Calculated properties

## Cd7Sn [Fm-3m, cubic]
r²SCAN results
unit cell volume: 720.3 Å³
number of formula units Z: 4
volume per atom: 22.51 Å³